Simulation summary

Rb2Pd3P2 (space group C2); r2SCAN+rVV10; volume of the conventional unit cell (Z = 2) 352.0 Å³
ordered Cd0.8Zn0.2Se (space group No. 119); PET-OMat-S (machine-learned potential); volume of the conventional unit cell 571.3 Å³; number of atoms in the cell 20
Cs3NiO6 (space group No. 2); r2SCAN+U; volume of the conventional unit cell (20 atoms) 465.8 Å³
lithium silver aluminum sulfide (LiAgAl2S4) (space group No. 82); HSE06+D3; volume of the conventional unit cell (16 atoms) 314.6 Å³
Sc3Sb2Se (space group No. 164); DFT-r2SCAN; volume of the conventional unit cell 142.3 Å³; number of atoms in the cell 6
TlHCO2 (space group Cmcm); DFT-r2SCAN; volume of the conventional unit cell (20 atoms) 304.0 Å³; volume per atom 15.20 Å³
Ti8SbSi15O47F (space group No. 1); r2SCANh; volume of the conventional unit cell 856.8 Å³; number of atoms in the cell 72; volume per atom 11.90 Å³
Mg-Sc-Zn-Sn compound MgScZnSn (space group No. 216); AM05; volume of the conventional unit cell 319.0 Å³; number of atoms in the cell 16
HfMoInN (space group P-3m1); mBEEF; volume of the conventional unit cell (8 atoms) 124.0 Å³; volume per atom 15.50 Å³
Ga6NP4As (space group No. 156); rSCAN; volume of the conventional unit cell (Z = 1) 232.8 Å³
Ba4SSe3 (space group P4/mmm); DFT-PBEsol; volume of the conventional unit cell 274.3 Å³; number of atoms in the cell 8; volume per atom 34.28 Å³
Sr-Ca-Ga-Al compound SrCaGa2Al2 (space group No. 164); DFT-r2SCAN; volume of the conventional unit cell (6 atoms) 150.5 Å³
TaIrPtZn (space group I-4m2); DFT-r2SCAN; volume of the conventional unit cell (Z = 2) 119.8 Å³
Rb3TaSe4 (space group I-42m); PET-OMat-S (machine-learned potential); volume of the conventional unit cell (16 atoms) 749.7 Å³; volume per atom 46.86 Å³
silicon(IV) oxide (space group No. 33); PET-MAD-S 1.6 (machine-learned potential); volume of the conventional unit cell 176.1 Å³; number of atoms in the cell 12
NiBeGe2O6 (space group No. 15); r2SCAN+U; volume of the conventional unit cell 432.8 Å³; number of formula units Z 4
V2Ta3CN4 (space group No. 156); DFT-r2SCAN; volume of the conventional unit cell 100.7 Å³; number of atoms in the cell 10
V4RhCr3Ca8O24 (space group No. 2); r2SCAN+U; volume of the conventional unit cell (Z = 1) 429.2 Å³
monoclinic copper difluoride (space group No. 14); r2SCAN+U; volume of the conventional unit cell 68.52 Å³; number of atoms in the cell 6
Nb-In compound Nb3In (space group No. 223); DFT-r2SCAN; volume of the conventional unit cell 149.5 Å³; number of formula units Z 2
zirconium bismuth oxide (Zr2BiO2) (space group No. 139); DFT-r2SCAN; volume of the conventional unit cell 163.0 Å³; number of formula units Z 2; volume per atom 16.30 Å³
K4Te3S3 (space group No. 1); r2SCAN+rVV10; volume of the conventional unit cell 309.2 Å³; number of formula units Z 1; volume per atom 30.92 Å³
ordered Ga0.75Al0.25N (space group No. 8); DFT-PBEsol; volume of the conventional unit cell (16 atoms) 178.3 Å³
CdAs2 (space group I4122); DFT-r2SCAN; volume of the conventional unit cell 305.4 Å³; number of formula units Z 4
Sc4Sb3Se (space group No. 221); DFT-PBEsol; volume of the conventional unit cell 186.8 Å³; number of formula units Z 1
nickel(IV) oxide (space group No. 166); r2SCAN+U; volume of the conventional unit cell (hexagonal axes, 9 atoms) 92.43 Å³; volume per atom 10.27 Å³
ZrVSiGe (space group Pmm2); DFT-PBEsol; volume of the conventional unit cell 63.77 Å³; number of atoms in the cell 4
zinc indium oxide (Zn3In2O6) (space group No. 156); PBEsol+D4; volume of the conventional unit cell (Z = 1) 138.1 Å³
lead zirconium tin oxide (Pb2ZrSnO6) (space group No. 123); DFT-PBE; volume of the conventional unit cell (10 atoms) 145.9 Å³
La-Ga-Bi compound LaGaBi2 (space group No. 191); DFT-r2SCAN; volume of the conventional unit cell (Z = 6) 712.0 Å³; volume per atom 29.66 Å³
sodium chromium oxide (Na4Cr3O6) (space group No. 166); DFT-r2SCAN; volume of the conventional unit cell (hexagonal axes, Z = 3) 442.3 Å³; volume per atom 11.34 Å³
Mn-Fe-Ni compound MnFe2Ni3 (space group No. 123); DFT-PBEsol; volume of the conventional unit cell (Z = 1) 67.66 Å³; volume per atom 11.28 Å³